Within DFT (r2SCAN), tetragonal PdSi$_{3}$P$_{4}$ in #121 is found to have a bulk elastic modulus of 110 GPa.
cubic LiTcF$_{6}$ in #225 was studied in DFT (r2SCAN), where its volume magnetization μ$_{0M}$ equals 0.20 T.